1. tellurium(IV) bromide (C2/c), neutral vacancy on the Br sublattice (2-fold site), supercell size: 30 atoms: rVV10 (remark: doubtful: it relaxed to a cell whose proportions differ from the given one's by over 8%) net spin moment of the cell 1 μB, largest spin moment on one atom 0.277 μB
2. β-zinc molybdenum oxide, Ge substitutional on O (2-fold site), 6.25% Ge substitution: DFT-PBEsol net spin moment of the cell 2 μB
3. ferroelectric LN, Gd substitutional on Nb, 1 in every 8 substituted: SOGGA net spin moment of the cell 5 μB, largest spin moment on one atom 6.522 μB
4. Cs2AgF5 (P4/mmm), neutral Ag vacancy, 32-atom cell: r2SCAN+D4 (remark: doubtful) net spin moment of the cell 3 μB
5. Ti$_4$RhCo (P4/mmm), neutral vacancy on the Rh sublattice, supercell size: 24 atoms: optPBE-vdW (remark: doubtful: the run may have ended in a false, metastable or unconverged electronic or spin state) net spin moment of the cell 0.002 μB, largest spin moment on one atom 0.001 μB
6. Mg$_2$Zn$_5$S$_6$Se (R3m), In substitutional on Zn (site 5 of 5), 1 in every 15 substituted: DFT (LDA) (remark: doubtful: the moment doesn't fit the electron count, so bands are partly filled on this k-mesh) net spin moment of the cell 0.875 μB, largest spin moment on one atom 0.367 μB
7. TiMo$_2$Se$_2$Te$_4$ (P3m1), neutral vacancy on the Te sublattice (site 1 of 4), supercell size: 36 atoms: DFT (LDA) net spin moment of the cell 0.000 μB, largest spin moment on one atom 0.000 μB
8. ThZrTiO$_6$ (Cm), neutral vacancy on the Th sublattice, supercell size: 36 atoms: OFR2 net spin moment of the cell 4 μB, largest spin moment on one atom 0.581 μB